Mn₂Cr₃O₁₂ in P2₁/c by r²SCAN -> volume of the conventional unit cell 932.3 Å³, number of formula units Z 4
IrAsTe in P2₁/c by PET-MAD-S 1.6 (machine-learned potential) -> volume of the conventional unit cell 249.0 Å³, number of formula units Z 4
CrAu₆Al₂ in Fmmm by r²SCAN -> volume of the conventional unit cell (Z = 4) 593.6 Å³
Rb2NaAu7 in Cmmm by r²SCAN -> volume of the conventional unit cell 531.6 Å³, number of atoms in the cell 20, volume per atom 26.58 Å³
Cu₂ScAlO₄ in C2/m by SevenNet-0+D3(BJ) (machine-learned potential) -> volume of the conventional unit cell 181.6 Å³, number of atoms in the cell 16
Ba(OH)₂·3H₂O in Pm by r2SCAN+rVV10 -> volume of the conventional unit cell 115.8 Å³, number of atoms in the cell 14
SrMg2Zn3 in Cmcm by r²SCAN -> volume of the conventional unit cell (Z = 4) 538.8 Å³
C₁₂H₁₂F₁₂ in P1̄ by r2SCAN+rVV10 -> volume of the conventional unit cell 325.8 Å³, number of atoms in the cell 36, volume per atom 9.050 Å³